Calculated properties

Q: What does at 0 K, r²SCAN+rVV10 give for Ba2P6O17 (P21)?
A: The largest clamped electro-optic coefficient is 1.08 pm/V, the highest clamped EO figure of merit n³r is 4.5 pm/V and the clamped (n³r/ε)_max with ε along the field is 0.65 pm/V.

Q: What does at 0 K, r²SCAN+rVV10 give for the zinc indium tin phosphide ZnIn2SnP4 (I-42m)?
A: The largest clamped electro-optic coefficient is 2.70 pm/V, the maximum clamped electro-optic figure of merit n³r is 86.3 pm/V and the maximum clamped EO figure of merit n³r/εr (εr in the field direction) is 6.82 pm/V.